First-principles data

Task: estimate the HSEsol result for o-LuFeO3.
Answer: unit-cell volume 213.4 Å³, number of atoms in the cell 20 and volume per atom 10.67 Å³

Task: estimate the PET-OMat-S (machine-learned potential) result for Hf2PdIn (space group P4/mmm).
Answer: unit-cell volume 79.36 Å³ and number of atoms in the cell 4

Task: estimate the BEEF-vdW result for B5N2P2As (space group I-4m2).
Answer: unit-cell volume 195.4 Å³, number of atoms in the cell 20 and volume per atom 9.769 Å³

Task: estimate the r2SCAN+U result for sodium cobalt fluoride (Na2Co2F7) (space group C2/m).
Answer: unit-cell volume 548.7 Å³, number of atoms in the cell 44 and volume per atom 12.47 Å³

Q: What does DFT (r2SCAN) give for intermetallic Ca2PdIn8 (space group P4/mmm)?
A: The unit-cell volume (11 atoms) is 268.6 Å³ and the volume per atom is 24.42 Å³.

Task: estimate the GFN1-xTB (tight binding) result for Ga6BAs7 (space group R3m).
Answer: unit-cell volume (hexagonal axes, Z = 3) 941.9 Å³

Task: estimate the DFT (PBEsol) result for TiAgAl2 (space group P4/mmm).
Answer: unit-cell volume 62.87 Å³, number of atoms in the cell 4 and volume per atom 15.72 Å³

Task: estimate the r2SCAN+rVV10 result for titanium niobium selenide (TiNbSe) (space group P4/nmm).
Answer: unit-cell volume 111.6 Å³ and number of atoms in the cell 6

Task: estimate the HISS result for Ni9Ga2Ge (space group P-3m1) (remark: doubtful).
Answer: unit-cell volume (Z = 1) 134.0 Å³

Q: What does PBE+U give for Tb2MnNiO6 (space group P21/c)?
A: The unit-cell volume (20 atoms) is 224.6 Å³.

Q: What does MACE-MPA-0 (machine-learned potential) give for intermetallic Nb2Ni (space group P63/mmc)?
A: The unit-cell volume is 94.71 Å³ and the number of atoms in the cell is 6.

Q: What does DFT (PBEsol) give for hexagonal close-packed aluminum?
A: The unit-cell volume (2 atoms) is 32.63 Å³ and the volume per atom is 16.31 Å³.

Task: estimate the SevenNet-l3i5 (machine-learned potential) result for cadmium mercury selenide (CdHgSe2) (space group R3m).
Answer: unit-cell volume (hexagonal axes) 365.2 Å³ and number of formula units Z 3

Task: estimate the DFT (r2SCAN) result for beryllium diboride (BeB2) (space group Cmcm).
Answer: unit-cell volume 92.16 Å³ and number of formula units Z 4

Task: estimate the DFT (r2SCAN) result for tantalum vanadium carbide (Ta4VC4) (space group I4/m).
Answer: unit-cell volume 212.1 Å³ and number of formula units Z 2

Task: estimate the MACE-MPA-0 (machine-learned potential) result for Al6P5As (space group Cm).
Answer: unit-cell volume (Z = 2) 514.4 Å³

Task: estimate the DFT (PBEsol) result for δ-hafnium nitride.
Answer: unit-cell volume (Z = 4) 91.23 Å³

Task: estimate the vdW-DF3-opt2 result for bismuth sulfide (Bi3S4) (space group R-3m).
Answer: unit-cell volume (hexagonal axes) 547.0 Å³, number of atoms in the cell 21 and volume per atom 26.05 Å³

Q: What does DFT (PBEsol) give for silver (Ag) (remark: doubtful)?
A: The unit-cell volume (4 atoms) is 66.56 Å³.

Q: What does hybrid DFT (HSE06) give for Sr6SnGeNF (space group F-43m)?
A: The unit-cell volume (Z = 4) is 1109 Å³.

Q: What does DFT (r2SCAN) give for intermetallic TiTaFeNi (space group F-43m) (remark: doubtful)?
A: The unit-cell volume is 222.7 Å³ and the number of formula units Z is 4.

Task: estimate the hybrid DFT (HSE06) result for SrCa2SnO (space group P4/mmm).
Answer: unit-cell volume 120.9 Å³ and number of formula units Z 1

Q: What does DFT (PBE) give for sodium lutetium zirconium oxide (NaLuZr2O6) (space group Fm-3m)?
A: The unit-cell volume (40 atoms) is 556.9 Å³ and the volume per atom is 13.92 Å³.

Task: estimate the DFT (r2SCAN) result for Ca8SeSTe6 (space group Pmm2).
Answer: unit-cell volume 596.3 Å³ and number of formula units Z 1

Q: What does PET-MAD-S 1.6 (machine-learned potential) give for indium gallium phosphide (InGaP2) (space group Cm)?
A: The unit-cell volume is 365.3 Å³ and the number of formula units Z is 4.

Task: estimate the DFT (PBE) result for NaCl-type ytterbium monoselenide (remark: doubtful).
Answer: unit-cell volume 205.9 Å³ and number of formula units Z 4

Q: What does HISS give for Mo2Ru2CN (space group Pm)?
A: The unit-cell volume is 66.81 Å³ and the number of formula units Z is 1.

Q: What does DFT (r2SCAN) give for L12 AlCu3?
A: The unit-cell volume (Z = 1) is 48.30 Å³.

Task: estimate the PET-OMAD-S (machine-learned potential) result for cesium magnesium arsenide (CsMgAs) (space group P4/nmm).
Answer: unit-cell volume (6 atoms) 179.9 Å³

Task: estimate the r2SCAN+U+rVV10 result for cobalt tin fluoride (CoSnF4) (space group Pna21).
Answer: unit-cell volume 320.2 Å³ and number of formula units Z 4

Q: What does DFT (r2SCAN) give for bismuth scandium oxide (Bi3ScO6) (space group Ia-3)?
A: The unit-cell volume (80 atoms) is 1262 Å³.

Q: What does SevenNet-0 (machine-learned potential) give for VCr5Pd2 (space group P-4m2)?
A: The unit-cell volume is 103.2 Å³ and the number of formula units Z is 1.